DFT results

compound & space group & case & method & remark & net magnetic moment μ [Bohr magnetons per atom] \\
\hline
PuGe$_2$ & P6/mmm, no. 191 & - & WC+SOC & not the ground state & 1.69 \\
HgSiN$_2$ & Pna2$_1$, no. 33 & - & r2SCAN meta-GGA & - & 0.00 \\
GdScCu$_4$ & Pmna, no. 53 & - & DFT (PBEsol) & - & 1.21 \\
natalyite (NaVSi$_2$O$_6$) & - & - & RPBE & in its own antiferromagnetic order & 0.00 \\
orthorhombic LiMgN & - & - & r2SCAN meta-GGA & - & 0.00 \\
AgGaS2 & R-3m & - & DFT (PBEsol) & - & 0.00 \\
Ca$_2$FeAgO$_6$ & R$\bar{3}$, no. 148 & on the lattice of Sr2FeAgO6 & HSE06 hybrid DFT & - & 0.50 \\
BaCa$_2$RhO$_5$ & Immm, no. 71 & - & r2SCAN meta-GGA & - & 0.00 \\
Rb$_4$KCd$_3$F$_{12}$ & Im$\bar{3}$m, no. 229 & - & r2SCAN meta-GGA & - & 0.05 \\
FeOCl-type ZrNI & - & - & r2SCAN+D4 & - & 0.00 \\
Li$_2$Ni$_3$O$_6$ & P$\bar{1}$, no. 2 & - & r2SCAN+U & - & 0.00 \\
Sc$_3$ZrCo$_2$ & Pmc2$_1$, no. 26 & - & r2SCAN meta-GGA & - & 0.00 \\
BaMg$_2$RhIn & P4/mmm, no. 123 & - & r2SCAN meta-GGA & - & 0.09 \\
Mg$_2$Zn$_3$Sn$_6$ & Cmcm, no. 63 & - & r2SCAN meta-GGA & - & 0.00 \\
SrCa$_2$Ga$_2$Si$_2$ & Immm, no. 71 & - & r2SCAN meta-GGA & - & 0.00 \\
Ta$_2$Cr$_3$Fe & R$\bar{3}$m, no. 166 & - & DFT (PBEsol) & - & 0.26 \\